alpha-Al₂O₃, pair made of interstitial copper and aluminum-site magnesium (Cuᵢ–Mg(Al)); DFT (r2SCAN) (remark: Mg_Al–Cu_i(+2) can rearrange into a lower defect; Mg_Al–Cu_i can rearrange into a lower defect); binding energy of the complex (Mg(Al)′ + Cuᵢ••• -> (Mg(Al)-Cuᵢ)••, positive if bound) 1.66 eV
triclinic Fe3 O16 P2 in P1̄; r²SCAN+U+rVV10; second-order elastic constant C44 8.5 GPa; second-order elastic constant C55 8.1 GPa; second-order elastic constant C66 15.6 GPa; second-order elastic constant C14 -0.5 GPa; second-order elastic constant C15 3.2 GPa; second-order elastic constant C16 4.4 GPa
L10 MnPd in P4/mmm; DFT (r2SCAN); vibrational free energy at 50 K 30 meV per atom; vibrational free energy at 100 K 27 meV per atom; vibrational free energy at 200 K 9 meV per atom; vibrational free energy at 298 K -20 meV per atom; vibrational free energy at 600 K -152 meV per atom; vibrational free energy at 1000 K -387 meV per atom
monoclinic Ba1 Ca1 Sr2 Te4 in P2/m; r²SCAN+rVV10; square root of the per-axis mean-square displacement (MSD) of Ba at 298 K 0.105 Å; square root of the per-axis mean-square displacement (MSD) of Sr at 298 K 0.110 Å; square root of the per-axis mean-square displacement (MSD) of Ca at 298 K 0.121 Å; square root of the per-axis mean-square displacement (MSD) of Te at 298 K 0.108 Å